Crystal & Functional & Remark & Phonon entropy at 300 K [k_B per atom] & Zero-point vibrational energy [meV atom⁻¹] \\
\hline
a-Hf0.59La0.41O1.113N0.455 & r2SCAN+rVV10 & a learned potential made the glass & 2.81 & 59.6 \\
a-(SiO2)0.577(MgO)0.392(Al2O3)0.031 & r2SCAN+rVV10 & a learned potential made the glass & 1.77 & 93.9 \\
a-Si70N19H11 (mass density 2.304 g cm⁻³) & r2SCAN+rVV10 & a learned potential made the glass & 1.91 & 91.3 \\
a-Ge29As38Se33 (at.%) & r2SCAN+rVV10 & a learned potential made the glass & 4.59 & 28.4 \\